Calculated properties

r²SCAN+rVV10 shifted to the HSE06 gap predicts that ScRbP$_2$S$_7$ [C2] has a refractive index at 589 nm nearly normal to the ab plane of 2.24, a n (E ∥ b, λ = 589 nm) of 2.31 and a principal refractive index at 589 nm (5° from a) of 2.37. r²SCAN+U shifted to the HSE06 gap predicts that V$_5$CuO$_{12}$ [C2] has a n at 589 nm along the indicatrix axis 6° from the crystallographic c axis of 2.48, a n (E ∥ b, λ = 589 nm) of 2.75 and a refractive index at 589 nm nearly parallel to a* of 2.94. r²SCAN shifted to the HSE06 gap predicts that V$_4$AcGd$_3$O$_{16}$ [C222] has a n (E ∥ a, λ = 589 nm) of 2.19, a n (E ∥ b, λ = 589 nm) of 2.02 and a refractive index along the c axis at 589 nm of 2.02. r²SCAN shifted to the HSE06 gap predicts that Nb$_{12}$Li$_{11}$O$_{36}$ [P1] has a refractive index at 589 nm in a direction 41° from the b axis of 2.16, a principal refractive index at 589 nm (5° from a) of 2.23 and a n at 589 nm along the indicatrix axis 34° from the crystallographic c axis of 2.27.